First-principles data

Crystal  Space group  Method  Remark  Magnetic moment per formula unit [μB]
NaAlP2S6  Fdd2  r2SCAN+rVV10  -  0.00
Mg2AlSi3  P4/mmm  GGA-PBEsol  -  0.00
trigonal Au₂Ti₄N₃  P3̄m1  r²SCAN  -  0.00
orthorhombic Tb₃ZrAs₄  Cmmm  GGA-PBEsol  another spin order may be lower  17.60
rhombohedral CsLaTe₂  R3̄m  r²SCAN  -  0.00
monoclinic BiMnO₃  C2/c  r2SCAN+U  -  4.0
tetragonal Mn₃FeCo₄  P4/mmm  r²SCAN  -  17.1
hexagonal CoNi₂Cu  P6̄m2  r²SCAN  another spin order may be lower  3.31